Computed values

the yttrium iridium platinum germanide Y2Ir3PtGe4 (space group P-4m2, tetragonal) was studied in r2SCAN, where its absorption of a small sphere in water (400 to 700 nm) equals 20 μm²/μm³ and its absorption of a small sphere in water (700 to 1350 nm) equals 5.5 μm²/μm³.
Within r2SCAN, the yttrium rhodium gallium germanide Y2Rh4GaGe3 (space group P-4m2, tetragonal) is found to have an absorption of a small sphere in water (400 to 700 nm) of 21 μm²/μm³ and an absorption of a small sphere in water (700 to 1350 nm) of 6.2 μm²/μm³.
Within r2SCAN, MgHfZnSn (space group Pmmm) is found to have an absorption of a small sphere in water (400 to 700 nm) of 13 μm²/μm³ and an absorption of a small sphere in water (700 to 1350 nm) of 6.6 μm²/μm³.
Sr3Ag9In2 intermetallic (space group Immm, orthorhombic) was studied in r2SCAN, where its absorption of a small sphere in water (400 to 700 nm) equals 28 μm²/μm³ and its absorption of a small sphere in water (700 to 1350 nm) equals 3.5 μm²/μm³.
the platinum tin telluride PtSnTe4 (space group P2/m, monoclinic) was studied in r2SCAN+rVV10, where its absorption of a small sphere in water (400 to 700 nm) equals 16 μm²/μm³ and its absorption of a small sphere in water (700 to 1350 nm) equals 3.2 μm²/μm³.
BaAl (space group P63/mmc) was studied in r2SCAN+rVV10, where its absorption of a small sphere in water (400 to 700 nm) equals 28 μm²/μm³ and its absorption of a small sphere in water (700 to 1350 nm) equals 8.8 μm²/μm³.
Within r2SCAN, Sr2ZrPt4Ga3 intermetallic (space group P-4m2, tetragonal) is found to have an absorption of a small sphere in water (400 to 700 nm) of 21 μm²/μm³ and an absorption of a small sphere in water (700 to 1350 nm) of 6.1 μm²/μm³.
Within r2SCAN, Pd5ZnIn4 (space group P4/mmm) is found to have an absorption of a small sphere in water (400 to 700 nm) of 32 μm²/μm³ and an absorption of a small sphere in water (700 to 1350 nm) of 2.2 μm²/μm³.